Simulation summary

Nb4CAs2 (Pbam) / DFT (r2SCAN) / niobium 4d occupation number per atom 4.2 / occupied Nb 4d band center relative to the Fermi level -3.03 eV / carbon 2p occupation number per atom 3.1 / occupied C 2p band center relative to the Fermi level -4.65 eV / arsenic 4s occupation number per atom 1.5 / occupied As 4s band center relative to the Fermi level -12.22 eV
Ag₂HgSnTe₃S (Cm) / r2SCAN+rVV10 / silver 4d occupation number per atom 9.9 / Ag 4d-band center vs. VBM (occupied states) -3.87 eV / mercury 5d occupation number per atom 10 / Hg 5d-band center vs. VBM (occupied states) -7.07 eV / tin 5s occupation number per atom 1.4 / Sn 5s-band center vs. VBM (occupied states) -8.30 eV